Compound  Space group  Theory  ab-plane hole mass [m₀]  Effective hole mass along the crystallographic c axis [m₀]
Na3Tl3MgCl8  R-3m  r2SCAN+rVV10  2.6  0.42